When cubic Sc<sub>4</sub>IrGa<sub>12</sub> [Im-3m, cubic] (face: (1 0 0)) is calculated with DFT-r2SCAN, the mean surface energy of the equilibrium shape is 1.20 J/m², the flatness of the equilibrium shape is 1, the elongation of the equilibrium shape is 1, the sphericity of the equilibrium shape is 0.97, the formation energy of a 5 nm particle is -0.407 eV per atom and the share of the equilibrium shape on {100} is 11 %. We ran r2SCAN+rVV10 on tetragonal Ta<sub>2</sub>Sb [P4/nmm, tetragonal] and found that its mean surface energy of the equilibrium shape is 0.70 J/m², its share of the equilibrium shape on its main form of face is 70 %, its flatness of the equilibrium shape is 4.81, its elongation of the equilibrium shape is 1, its sphericity of the equilibrium shape is 0.64 and its formation energy of a 5 nm particle is 0.050 eV per atom.